{"compound": "Pt4Mg3In5", "space_group": "P-43m", "method": "HSE06", "conventional cell volume [Å³]": 256.3, "number of atoms in the cell": 12}
{"compound": "Cu3In2AlO6", "space_group": "C2/m", "method": "MACE-MPA-0 (machine-learned potential)", "unit-cell volume (Z = 2) [Å³]": 309.8}
{"compound": "BiInO4", "space_group": "Cmmm, orthorhombic", "method": "r2SCAN+rVV10", "unit cell volume (Z = 2) [Å³]": 159.1, "volume per atom [Å³]": 13.26}
{"compound": "RbK2P", "space_group": "Fm-3m, cubic", "method": "r2SCAN", "unit cell volume (16 atoms) [Å³]": 510.2}
{"compound": "Ca2OsH6", "space_group": "Fm-3m, cubic", "method": "r2SCAN", "volume of the unit cell [Å³]": 375.1, "number of atoms in the cell": 36}
{"compound": "NbOBr2", "space_group": "C2", "method": "r2SCAN+D3(BJ)", "unit cell volume [Å³]": 367.3, "number of atoms in the cell": 16}
{"compound": "Li2MgTiSe4", "space_group": "P2/m, monoclinic", "method": "PBEsol", "unit cell volume (Z = 1) [Å³]": 151.1}
{"compound": "Ti4IrZn", "space_group": "P4/mmm, tetragonal", "method": "r2SCAN+SOC", "unit-cell volume (Z = 1) [Å³]": 94.19, "volume per atom [Å³]": 15.70}
{"compound": "LaAu2Al", "space_group": "R-3m, rhombohedral", "method": "LDA", "unit cell volume (hexagonal axes, Z = 3) [Å³]": 259.0}
{"compound": "In2PSb", "space_group": "R3m", "method": "PET-OMAD-S (machine-learned potential)", "unit cell volume (hexagonal axes) [Å³]": 357.3, "number of formula units Z": 3, "volume per atom [Å³]": 29.77}
{"compound": "NaLiMgS2", "space_group": "P3m1, trigonal", "method": "r2SCAN+rVV10", "conventional cell volume [Å³]": 96.00, "number of atoms in the cell": 5, "volume per atom [Å³]": 19.20}
{"compound": "chalcopyrite zinc germanium phosphide", "space_group": "I-42d, tetragonal", "method": "LDA", "unit cell volume (Z = 4) [Å³]": 314.2}
{"compound": "YAlGe", "space_group": "P-6m2, hexagonal", "method": "r2SCAN", "volume of the conventional unit cell [Å³]": 62.04, "number of formula units Z": 1, "volume per atom [Å³]": 20.68}
{"compound": "MgGa2", "space_group": "R-3m, rhombohedral", "method": "HSE06", "unit cell volume (hexagonal axes) [Å³]": 194.6, "number of formula units Z": 3}
{"compound": "TiSnSe4", "space_group": "P2/m, monoclinic", "method": "PBE+D3(BJ)", "volume of the unit cell (6 atoms) [Å³]": 140.2, "volume per atom [Å³]": 23.36}
{"compound": "AlB2-type scandium diboride", "space_group": "P6/mmm, hexagonal", "method": "PBEsol", "cell volume V (Z = 1) [Å³]": 29.48}